Calculated properties

Task: estimate the r²SCAN result for Ti3Ge3Sb2As [P4/nmm, #129].
Answer: unit cell volume (Z = 2) 325.3 Å³

Task: estimate the PBEsol result for BaLaAl4 [P6/mmm].
Answer: volume of the unit cell 156.7 Å³ and number of formula units Z 1

Q: What does PBEsol give for Ta3Sb [Pm-3m, #221]?
A: The unit cell volume (4 atoms) is 72.40 Å³.

Task: estimate the r2SCAN+rVV10 result for HoBiSe3 [Pnma, #62].
Answer: unit cell volume (20 atoms) 571.2 Å³ and volume per atom 28.56 Å³

Q: What does rVV10 give for Zn2MoO4(SeO3) [P2_1, #4]?
A: The unit-cell volume is 315.3 Å³, the number of formula units Z is 2 and the volume per atom is 14.33 Å³.

Q: What does MS-B86bl give for ZrTiAg [I4mm]?
A: The volume of the unit cell (Z = 2) is 115.1 Å³ and the volume per atom is 19.19 Å³.

Task: estimate the PBEsol result for GeSi4 [R3m].
Answer: unit cell volume (hexagonal axes) 615.7 Å³ and number of atoms in the cell 30

Q: What does r²SCAN give for Ti2OsIr [P4/mmm]?
A: The volume of the conventional unit cell is 58.88 Å³, the number of atoms in the cell is 4 and the volume per atom is 14.72 Å³.

Task: estimate the r²SCAN result for RbErBeO3 [P63/mmc].
Answer: unit cell volume 168.6 Å³ and number of atoms in the cell 12

Task: estimate the MACE-MPA-0 (machine-learned potential) result for RbNaHg2Br6 [R-3, #148].
Answer: volume of the unit cell (hexagonal axes) 1185 Å³ and number of formula units Z 3

Q: What does PBEsol give for CuZn2P2O8 [P-1, #2]?
A: The cell volume V is 144.2 Å³, the number of atoms in the cell is 13 and the volume per atom is 11.09 Å³.

Task: estimate the r²SCAN result for Lu2Pt5Si2 [P4/mmm].
Answer: cell volume V (9 atoms) 149.9 Å³ and volume per atom 16.66 Å³

Q: What does rev-vdW-DF2 give for K2ZnSn2Se6 [P4/ncc, #130]?
A: The volume of the conventional unit cell (44 atoms) is 1313 Å³.

Task: estimate the PET-MAD-S 1.6 (machine-learned potential) result for NaLiVBiO6 [R3, #146].
Answer: unit-cell volume (hexagonal axes) 355.4 Å³, number of formula units Z 3 and volume per atom 11.85 Å³

Task: estimate the r²SCAN result for Y3Pt3Al [Cmcm, #63].
Answer: volume of the unit cell (Z = 4) 601.2 Å³ and volume per atom 21.47 Å³

Q: What does PET-OMAD-S (machine-learned potential) give for SrZn2Cu3 [P6/mmm, #191]?
A: The unit cell volume is 97.62 Å³ and the number of atoms in the cell is 6.

Q: What does PBE give for LiAlO2 [R-3m]?
A: The cell volume V (hexagonal axes, Z = 3) is 119.9 Å³.

Q: What does r²SCAN give for Ir2PdIn2Ga [I4mm, #107]?
A: The unit-cell volume (Z = 4) is 385.5 Å³.

Q: What does r²SCAN give for KHBPO5 [Cc, #9]?
A: The unit cell volume (36 atoms) is 441.4 Å³ and the volume per atom is 12.26 Å³.

Task: estimate the r2SCAN+rVV10 result for Cs2AgVTeS3 [Cc].
Answer: volume of the conventional unit cell (Z = 4) 1028 Å³ and volume per atom 32.11 Å³

Task: estimate the r²SCAN result for HfCuAl [P-6m2, #187].
Answer: unit cell volume 48.83 Å³, number of atoms in the cell 3 and volume per atom 16.28 Å³

Task: estimate the PBEsol result for Sc2Ga3Al3N8 [Pm, #6].
Answer: volume of the unit cell 187.4 Å³ and number of formula units Z 1

Q: What does r²SCAN give for Ca2Pd9B5 [P3m1, #156]?
A: The unit-cell volume is 240.3 Å³, the number of formula units Z is 1 and the volume per atom is 15.02 Å³.

Task: estimate the r2SCAN+rVV10 result for Cs10Nb2Pb5Sn4S8 [Cm, #8].
Answer: unit-cell volume 2466 Å³, number of formula units Z 2 and volume per atom 42.52 Å³